{"formula": "MgBeGe2P4", "sg": "I-4", "case": "using the MgBeSi2P4 cell parameters", "xc": "DFT (PBEsol)", "lowest optical phonon frequency at Γ (imaginary shown as negative) [cm^-1]": 97.10}
{"formula": "LaY5Ag6", "sg": "Cmmm", "xc": "DFT (r2SCAN)", "remark": "metallic, and in good metals electrons carry most of the heat", "B/G": 2.50, "P-wave velocity VP [km/s]": 3.89, "vt [km/s]": 1.99, "mean sound velocity vm [km/s]": 2.22, "Debye temperature θD [K]": 228, "glass limit of κ_lat [W/m·K]": 0.52}
{"formula": "W(110) on PtCoO2(11−20) (delafossite structure)", "xc": "r2SCAN+rVV10", "remark": "this method failed its lab check", "work of separation [J m-2]": 3.94, "work of adhesion Wad (at most 2γ_metal) [J m-2]": 3.94, "θc [deg]": 90}
{"formula": "Nb2Ge", "sg": "Pnma", "xc": "r2SCAN with the coupling to phonons", "r2SCAN Sommerfeld coefficient [mJ/(mol K²)]": 3.13}
{"formula": "Al4TeSeS2", "sg": "R3m", "case": "at 4 gigapascals", "xc": "HSE06+D3(BJ)", "lowest optical phonon frequency at Γ (imaginary shown as negative) [cm^-1]": 38.83}
{"formula": "Tm4Ni13C4", "sg": "Cmmm", "xc": "DFT (r2SCAN)", "thulium 5d occupation number per atom": 2.2, "barycentre of the filled part of the Tm 5d band referenced to the Fermi energy [eV]": -2.97, "nickel 3d occupation number per atom": 8.8, "barycentre of the filled part of the Ni 3d band referenced to the Fermi energy [eV]": -2.20, "carbon 2p occupation number per atom": 3.5, "barycentre of the filled part of the C 2p band referenced to the Fermi energy [eV]": -5.71}
{"formula": "Co2GaAl", "sg": "Fm-3m", "xc": "DFT (r2SCAN)", "unscreened Drude plasma energy [eV]": 4.24, "lowest plasmon energy [eV]": 19.84, "αs (opaque sample) [%]": 48, "VLT (10 nm film) [%]": 28, "average interband ε₂ between 800 and 2500 nm": 22}
{"formula": "Au2CuSi", "sg": "Imm2", "xc": "DFT (r2SCAN)", "imaginary part of the dielectric constant due to interband transitions at 0.5 eV": 50, "imaginary part of the dielectric constant due to interband transitions at 0.75 eV": 52, "imaginary part of the dielectric constant due to interband transitions at 1 eV": 41, "imaginary part of the dielectric constant due to interband transitions at 1.25 eV": 27, "imaginary part of the dielectric constant due to interband transitions at 1.5 eV": 21, "imaginary part of the dielectric constant due to interband transitions at 2 eV": 23}
{"formula": "BiIn2Se4", "sg": "Imma", "xc": "Eliashberg theory (on r2SCAN's linear response, with PBEsol's spin-orbit correction)", "linear specific heat coefficient γel (r2SCAN, incl. any SOC correction) [mJ/(mol K²)]": 9.87, "anisotropic Eliashberg Tc (r2SCAN, with any spin-orbit correction) [K]": 5.7, "dimensionless e-ph coupling constant": 1.13, "superconducting critical temperature Tc from the isotropic Eliashberg equations [K]": 5.6, "relative spread of the superconducting gap over the Fermi surface (r2SCAN, with any SOC correction) [%]": 41, "defect-free London length λL calculated with r2SCAN, including the spin-orbit correction if any [nm]": 98}
{"formula": "Ba2AuN", "sg": "R-3m", "xc": "r2SCAN with spin–orbit coupling", "remark": "The undoped crystal's own electrons and holes change the coefficient by 10 μV/K or more up to 10¹⁸ per cm³ at 600 K and up to 10¹⁹ at 900 K, and the second set's often at heavier doping and lower temperature too. Those values, of which some even have their sign reversed, hang on the gap, and on giving electrons and holes the same relaxation time. r2SCAN usually makes a gap too narrow. HSE06 gives these bands a gap of 0.93 eV", "intrinsic thermopower at 600 K [μV/K]": -225, "intrinsic thermopower at 900 K [μV/K]": -177}
{"formula": "Sr2GeSe4(100) (Ama2)/CuGaS2(110) (I-42d) interface", "xc": "r2SCAN+rVV10 with HSE06 band edges", "band offset VBM(Sr2GeSe4) − VBM(CuGaS2) [eV]": -0.618, "band offset CBM(Sr2GeSe4) − CBM(CuGaS2) [eV]": -0.168}
{"formula": "Ti5Co6Al", "sg": "Immm", "xc": "DFT (r2SCAN)", "volume per atom [Å³/atom]": 13.0}
{"formula": "CeLaCd3Pb3", "sg": "P-4m2", "xc": "revTPSS", "remark": "doubtful: it includes the strain energy of another functional's geometry", "E_f [eV atom⁻¹]": -0.35}
{"formula": "C11H9BrN2O2", "sg": "P-1", "xc": "r2SCAN+rVV10", "average Bader charge of C [e]": 0.32, "average Bader charge of H [e]": 0.19, "average Bader charge of O [e]": -1.22, "average Bader charge of N [e]": -1.33, "average Bader charge of Br [e]": -0.11}
{"formula": "SrMgInGe2", "sg": "I-4m2", "xc": "DFT (r2SCAN)", "optical absorption per unit volume of a small spherical particle in water between 400 and 700 nm [μm²/μm³]": 9.5, "optical absorption per unit volume of a small spherical particle in water between 700 and 1350 nm [μm²/μm³]": 5.2}
{"formula": "OsHBr6", "sg": "C2/m", "case": "at 4 gigapascals", "xc": "rVV10", "highest Γ-point phonon frequency of the simulation cell [cm^-1]": 966.2, "maximum spin magnetic moment on a single atom [μB]": 1.287}
{"formula": "IrWO5", "sg": "Amm2", "xc": "DFT (PBEsol)", "θD from the mean sound velocity [K]": 467.8}
{"formula": "HgMg2SeSTe", "sg": "Cm", "xc": "hybrid DFT (HSE06)", "avg. distance from Se to its 4 NNs [Å]": 2.627, "avg. distance from S to its 4 NNs [Å]": 2.517}
{"formula": "Ga4BN2As3", "sg": "R3m", "case": "using the Ga4BN2P3 cell parameters", "xc": "MS-PBEl", "calculated electronic band gap [eV]": 0.00}
{"formula": "CsZn4P2As", "sg": "P4/mmm", "xc": "PET-OMat-S (machine-learned potential)", "E_f [eV atom⁻¹]": -0.31}
{"formula": "tin ditelluride", "sg": "Pa-3", "xc": "hybrid DFT (HSE06)", "volume per atom [Å³/atom]": 36.6}
{"formula": "FeScF5", "sg": "P21/c", "xc": "r2SCAN+U", "bulk elastic modulus [GPa]": 37}
{"formula": "MnInCd", "sg": "Pmmm", "xc": "DFT (r2SCAN)", "volume per atom [Å³/atom]": 22.5}
{"formula": "C12H19CuN5O2S", "sg": "P-1", "xc": "r2SCAN+rVV10 shifted to the HSE06 gap", "optical absorption edge at 1 μm⁻¹ (direct transitions only) [eV]": 2.98, "calculated energy difference ΔE (absorption onset minus band gap) [eV]": 0.00, "optical absorption edge at 10 μm⁻¹ (direct transitions only) [eV]": 4.00, "direct-transition absorption coefficient α(589 nm) [per μm]": 0.00, "theoretical maximum power conversion efficiency of a 0.5 μm thick solar cell from direct absorption [%]": 1.3}
{"formula": "Nd(IO3)3", "sg": "P21/c", "case": "F on O's site, site 4e at 0.13 0.6 0.49", "xc": "hybrid DFT (HSE06)", "remark": "4f levels left out", "transition level (1-/1+) above Ev [eV]": 2.64, "transition level (1-/1+) below Ec [eV]": 2.26}
{"formula": "Zr2Co2Ga", "sg": "Immm", "xc": "DFT (r2SCAN)", "first-neighbor distance r(Co–Co) [Å]": 2.24, "minimum Co–Ga interatomic distance [Å]": 2.49, "minimum Zr–Co interatomic distance [Å]": 2.67}
{"formula": "Sr2IrPdGa4", "sg": "Amm2", "xc": "DFT (r2SCAN)", "zz component of the Pd electric-field-gradient tensor in its principal axis system [×10²¹ V/m²]": 6.94, "(Vxx − Vyy)/Vzz at the Pd site": 0.24, "magnitude of the Pd quadrupole coupling constant [MHz]": 111, "Pd NQR frequency ν_NQR (highest line) [MHz]": 32.9}
{"formula": "Ba2ZrTiO6", "sg": "Fm-3m", "case": "uniaxially strained by +1.5% along [111]", "xc": "DFT (r2SCAN)", "unit cell dimension a [Å]": 8.212, "density [g/cc]": 6.114, "avg. NN distance rNN [Å]": 2.184, "shortest bond length from Zr to its first coordination sphere [Å]": 2.113, "longest center-to-vertex distance in the Zr coordination polyhedron [Å]": 2.113, "strain averaged over the two transverse directions [%]": -0.356}
{"formula": "YAu7Al5", "sg": "Imm2", "xc": "DFT (r2SCAN)", "PDOS(EF) of yttrium 4d orbitals per eV per atom of Y": 0.54, "PDOS(EF) of gold 5d orbitals per eV per atom of Au": 0.068, "PDOS(EF) of aluminum 3p orbitals per eV per atom of Al": 0.21}
{"formula": "2L-CrOCl", "xc": "r2SCAN+rVV10", "remark": "this method failed a lab check: normal stiffness", "out-of-plane interlayer force constant per unit area [GPa/nm]": 45.0}
{"formula": "Mg2TeSe", "sg": "Cm", "case": "F on Te's site, site 2a at 0.43 0 0.8", "xc": "r2SCAN+rVV10 with HSE06 band edges", "luminescence band width at room temperature for capture of a hole by the defect with charge 0 [eV]": 0.60}
{"formula": "GeAsP", "sg": "P21", "xc": "r2SCAN+rVV10 and r2SCAN", "remark": "signs depend on the cell's orientation", "piezoelectric coefficient e34 [C m⁻²]": -0.03, "piezoelectric coefficient e36 [C m⁻²]": 0.03}